{"formula": "tetragonal ordered TaGe0.5Si1.5", "sg": "P4mm, tetragonal", "case": "spin-orbit: if heavy", "xc": "Ziman's formula (on r²SCAN's electron-phonon coupling, with PBEsol's spin-orbit correction)", "temperature coefficient of the phonon-limited resistivity at 300 K (r2SCAN, with any spin-orbit correction) [% per K]": 0.392}
{"formula": "tetragonal Sc3Pd7Au2", "sg": "P4/mmm, tetragonal", "case": "spin-orbit: if heavy", "xc": "Ziman's formula (on r²SCAN's electron-phonon coupling, with PBEsol's spin-orbit correction)", "temperature coefficient of the phonon-limited resistivity at 300 K (r2SCAN, with any spin-orbit correction) [% per K]": 0.366}